First-principles data

Formula  Symmetry  Functional  Remark  Result
CaAg₃Ga₂(041)  Cmmm, No. 65  r2SCAN  -  work function 3.85 eV
La₃Ag₄Au₄  Immm, No. 71  r2SCAN  -  unscreened Drude plasma frequency ħω_p 3.82 eV; minimum unscreened ħω_p over polarizations 3.36 eV; lowest plasmon energy 10.68 eV; localised surface plasmon Q factor (−ε1/ε2) for 633 nm light 0.70; absorptance averaged over the solar spectrum in the opaque limit 37 %; visible light transmission (VLT) through a 10 nm film 42 %
Ba2Cu2STeSe  Cm  vdW-DF-cx  doubtful  harmonic mean of the directional hole effective masses 0.541 m_e
Mg₄Zr₃  I4/mmm, No. 139  r2SCAN  -  ρλ along the worst axis 61.5 ×10⁻¹⁶ Ω m²; current spin polarisation P -1 %
NpPu2As2N2  C2/m  r2SCAN  -  saturation magnetization 0.93 T; spin polarisation P(EF) 100 %
In₂Bi  I4/mmm, No. 139  r2SCAN+rVV10  -  occupied Bi 6p band centre relative to EF -2.90 eV
Hf₄C₂BiTe  P6̄m2, No. 187  r2SCAN  -  real part of the dielectric constant at a wavelength of 633 nm -1.0; imaginary part of the relative permittivity at 633 nm 16
NiHfTeO₆  P3̄1c, No. 163  r2SCAN+U  -  spacing between the uppermost valence band and the next one of like spin 0.08 eV
pyroxmangite (MnSiO3)  P-1  r2SCAN+U  the magnetic order is undecided  site magnetic moment (max.) 4.26 Bohr magnetons; saturation magnetization 0.00 T; FM stabilisation energy against the most favourable competing order -7 meV per magnetic atom
Ag₃Sn₅P₆  I4̄3m, No. 217  r2SCAN  -  volume 23.3 Å3/atom
trigonal praseodymium oxysulfide (011̄1) deposited on orthorhombic antimony selenide (100)  -  r2SCAN+rVV10 with HSE06 band edges  4f levels left out  valence band offset Ev(Pr₂O₂S) − Ev(Sb₂Se₃) -0.977 eV; conduction band offset Ec(Pr₂O₂S) − Ec(Sb₂Se₃) 1.56 eV
Ni2IrPdAl4  R-3m  r2SCAN  -  lightness in the CIE L*a*b* color space 71; a* coordinate in CIELAB color space 13; CIELAB b* (+ yellow, − blue) 8; chroma in the CIE L*a*b* colour space 15